DFT results

| formula | symmetry | case | functional | remark | result |
|---|---|---|---|---|---|
| ScRhAu2 | P4/mmm | +1.5% uniaxial strain along [110] | DFT (PBEsol) | without LO-TO splitting | ω_max(Γ) 229 cm⁻¹ |
| CaY6Se8 | Fm-3m | - | r2SCAN+rVV10 | - | elastic stiffness C11 182 GPa; elastic stiffness C12 20.2 GPa; elastic stiffness C44 29.4 GPa |
| BiPdO₃ | P2₁/m, No. 11 | - | r2SCAN meta-GGA | - | average QTAIM atomic volume of Bi 17.1 Å^3; average QTAIM atomic volume of Pd 13.1 Å^3; average QTAIM atomic volume of O 11.5 Å^3 |
| ZnSc₃N₂ | P6₃/mmc, No. 194 | - | r2SCAN meta-GGA | - | magnetic moment 0.0 μ_B/atom |